Within r2SCAN, tetragonal Ga2In (space group I4/mmm) is found to have a unit cell volume (Z = 2) of 124.3 Å³.
marcasite iron ditelluride was studied in MACE-MPA-0 (machine-learned potential), where its unit cell volume (Z = 2) equals 123.6 Å³.
Within HSE06+D3, monoclinic VSeBr (space group P21/m) is found to have a unit cell volume of 141.2 Å³ and a number of atoms in the cell of 6.
Within r2SCAN+rVV10, Fe2I5Br (space group Cm) is found to have a unit cell volume (16 atoms) of 545.1 Å³ and a volume per atom of 34.07 Å³.
triclinic AlGaCdSe3Te (space group P1) was studied in PBEsol, where its cell volume V equals 188.4 Å³ and its number of formula units Z equals 1.
Within PBEsol, trigonal tin nitride (space group P31c) is found to have a cell volume V (Z = 4) of 473.4 Å³.
Within PBEsol, LiFe3PdAl5 (space group R3m) is found to have a unit-cell volume (hexagonal axes) of 371.7 Å³, a number of formula units Z of 3 and a volume per atom of 12.39 Å³.
Within HSE06, monoclinic lanthanum beryllate (space group C2/c) is found to have a unit cell volume of 408.6 Å³ and a number of atoms in the cell of 36.
Within PET-MAD-S 1.6 (machine-learned potential), La3Au3Sb2AsH3 (space group R3) is found to have a volume of the conventional unit cell (hexagonal axes) of 728.7 Å³ and a number of formula units Z of 3.
Ba2CaMg3P4 (space group P-4m2) was studied in HSEsol, where its volume of the unit cell equals 247.4 Å³ and its number of formula units Z equals 1.
Within HSE06, tetragonal CoTa8Si3 (space group P422) is found to have a volume of the conventional unit cell of 190.4 Å³ and a number of formula units Z of 1.
tetragonal GaAg2LuS4 (space group I-4) was studied in r2SCAN, where its unit cell volume equals 378.0 Å³, its number of atoms in the cell equals 16 and its volume per atom equals 23.62 Å³.